First-principles data

PbPt(PO4)2 [C2/m] by r2SCAN => field gradient Vzz (Pb) -20.4 ×10²¹ V/m², field gradient's asymmetry (Pb) 0.29, field gradient Vzz (P) -2.93 ×10²¹ V/m², field gradient's asymmetry (P) 0.13
CaZn3Se4 [P-43m] by PBEsol => lowest optical phonon at the zone centre (negative if imaginary) 45.14 cm⁻¹, mean lattice thermal conductivity at 300 K 2.967 W/(m K), mean lattice thermal conductivity at 300 K with a single isotope of each element 3.022 W/(m K)
Tl2CrCl4 [I4/mmm] by r2SCAN+U+rVV10 => states at Fermi level with spin-orbit coupling 0.10 per eV per atom
La2Cd3Ga2 [C2/m] by SevenNet-0 (machine-learned potential) => volume 25.0 Å³ per atom
ML GeSe contacted by RuO2(110) by r2SCAN+rVV10 (remark: the sheet didn't stay whole) => unrelaxed work of separation 1.995 J/m², spacing 1.724 Å, work function of the contact 5.498 eV, change of vacuum level on adding the sheet -1.007 eV
strontium thiogallate [Fddd] by r2SCAN0 (remark: of the electrons alone, at long wavelengths) => refractive index 2.12, birefringence 0.189
Ho2O3 [Ia-3], (110) surface, ending in Ho over Ho3O6, from the bulk band edges by HSE06 (remark: 4f levels left out) => surface ionization energy 5.84 eV
DyErGeCl2 [P3m1] by r2SCAN+rVV10 => layer strain when freed -0.2 %, layer spacing in the crystal 9.10 Å, shortest contact between layers 3.67 Å